[r²SCAN shifted to the HSE06 gap] NaCoZnH6 (P312, no. 149): direct absorption edge (α = 1 μm⁻¹) = 4.11 eV, calculated absorption threshold measured from the band-gap energy = 1.12 eV, direct absorption edge (α = 10 μm⁻¹) = 5.84 eV, α_dir(589 nm) = 0.00 per μm, η_max of an ideal 0.5 μm thick solar cell (direct transitions only) = 0.0 %
[r2SCAN meta-GGA] Hf3ZrMn2 (P4/mmm, no. 123): calculated band gap = 0.0 eV